r²SCAN run on Sn4Ni4Y3 in Immm, No. 71 finished: unit cell volume (Z = 2) = 432.1 Å³, volume per atom = 19.64 Å³
r²SCAN run on Cd2Zr3 in I4/mmm, No. 139 finished: conventional cell volume (Z = 2) = 220.2 Å³
SevenNet-l3i5 (machine-learned potential) run on InCu2ScO4 in C2/m, No. 12 finished: cell volume (16 atoms) = 218.0 Å³, volume per atom = 13.62 Å³
PET-OMAD-S (machine-learned potential) run on Al2NP in P-4m2 finished: volume of the conventional unit cell = 59.12 Å³, number of formula units Z = 1
PET-OMAD-S (machine-learned potential) run on CaIrPb2 in Cmcm finished: unit cell volume = 380.6 Å³, number of atoms in the cell = 16
PET-MAD-S 1.6 (machine-learned potential) run on Mg2SiGeO6 in C2/m finished: conventional cell volume (20 atoms) = 172.4 Å³, volume per atom = 8.622 Å³
r²SCAN run on Al2Ta5C3 in R-3m, No. 166 finished: volume of the conventional unit cell (hexagonal axes) = 409.9 Å³, number of atoms in the cell = 30
r²SCAN run on Sc3S in Cmcm, No. 63 finished: unit-cell volume = 320.0 Å³, number of atoms in the cell = 16
DFT-LDA run on SiGe2Sb4 in P2_1/m, No. 11 finished: cell volume = 447.0 Å³, number of atoms in the cell = 14
r²SCAN+U run on Cu3SiO4 in I-42m, No. 121 finished: cell volume V = 177.1 Å³, number of formula units Z = 2, volume per atom = 11.07 Å³
r²SCAN run on Sn2Pd7Zr in I4/mmm, No. 139 finished: unit cell volume (20 atoms) = 358.4 Å³, volume per atom = 17.92 Å³
r²SCAN run on Hf18C14Bi6NI in P31m, No. 157 finished: cell volume (Z = 1) = 704.8 Å³, volume per atom = 17.62 Å³